Computed values

Calculations on Cs3Zr2F11 (I4/mmm, #139) with r²SCAN yield a cell volume V (32 atoms) of 714.6 Å³ and a volume per atom of 22.33 Å³.
Calculations on Ba2Mg3Si4 (C2/m) with r²SCAN yield a cell volume of 448.0 Å³, a number of atoms in the cell of 18 and a volume per atom of 24.89 Å³.
Calculations on Na5AuBr3Cl (Cm, #8) with r²SCAN yield a conventional cell volume (20 atoms) of 505.9 Å³.
Calculations on HgIn2O4 (Fd-3m, #227) with r²SCAN yield a unit cell volume of 805.4 Å³ and a number of formula units Z of 8.
With r2SCAN+rVV10, we obtain for Cu2Te3 (C2/m, #12) a conventional cell volume (20 atoms) of 460.0 Å³.
Calculations on As2O2Te (I4/mmm, #139) with r2SCAN+D3(BJ)-ATM yield a unit cell volume of 156.5 Å³, a number of formula units Z of 2 and a volume per atom of 15.65 Å³.
Calculations on Ba2ZrHfO6 (P4/mmm, #123) with SevenNet-l3i5 (machine-learned potential) yield a conventional cell volume of 151.3 Å³ and a number of atoms in the cell of 10.
With mBEEF, we obtain for BaZrCu (P4/nmm, #129) a unit cell volume (6 atoms) of 167.6 Å³.